monoclinic Ca4Ir3 (space group C2/c) by r2SCAN meta-GGA => DOS(E_F) 0.50 per eV per atom
SmPdSb (space group P63/mmc) by r2SCAN meta-GGA => volume 23.7 A^3/atom
tetragonal Co2F6Li (space group P4_2nm) by r²SCAN+U => distance to the convex hull 0.0 meV atom⁻¹, crystal density 4.07 g/cm3
monoclinic GePb3Se4 (space group C2/m) by r²SCAN+rVV10 => formation energy from the elements -0.38 eV atom⁻¹
tetragonal CoCrS2 (space group P-4m2), at 300 K by r²SCAN+rVV10 => median heat-carrier speed in the most thermally conductive direction 3.0 km s⁻¹, median lifetime of heat-carrying phonons along the direction of highest thermal conductivity 37 ps
monoclinic Sc3SiTe2 (space group C2/m) by r2SCAN meta-GGA => 3d-projected electron count per Sc site in the occupied bands 1.8, occupied Sc 3d band centre relative to E_F -2.63 eV, 3p-projected electron count per Si site in the occupied bands 3.5, occupied Si 3p band centre relative to E_F -2.16 eV, 5s-projected electron count per Te site in the occupied bands 1.7, occupied Te 5s band centre relative to E_F -12.38 eV
monoclinic C10H4Ba2O9 (space group C2/c) by HSE06 hybrid DFT => calculated smallest direct band-gap energy E_g,dir 3.77 eV, calculated E_g^SOC 3.75 eV
Cu2MgSiSe2S2 (space group Pmn21), random alloy by HSE06 hybrid DFT => calculated E_g^SOC 2.54 eV, calculated band gap bowing parameter 0.14 eV
hexagonal Al3NiTa2(10-10) (space group P6_3/mmc), 13.2 Å film by DFT-LDA (remark: doubtful: it includes the strain energy of another functional's geometry) => specific surface energy 2.61 J m-2
triclinic AgCl6IV (space group P1) by r²SCAN+rVV10 => effective density of states for holes at T = 300 K 1.6e+20 cm^-3, energy separation to the next valence band of the same spin 0.22 eV, magnitude of the VBM offset between spin channels 0.22 eV
hexagonal Si3ThTi (space group P6_3/mmc) by r2SCAN meta-GGA => principal EFG component V_zz at the Th site 1.43 ×10²¹ V/m², Th-site field-gradient asymmetry parameter 0.00, Th quadrupolar coupling magnitude 108 MHz, highest ν_NQR(Th) 32.3 MHz, principal EFG component V_zz at the Ti site -2.73 ×10²¹ V/m², Ti-site field-gradient asymmetry parameter 0.00
orthorhombic N4Sr3W (space group Pmn2_1), nitrogen monovacancy (V_{N}), site 2a at 0 0.82 0.14 by HSE06 hybrid DFT (remark: further charges may be stable) => (0/+) CTL above the VBM 2.50 eV, (0/+) CTL below the CBM 0.63 eV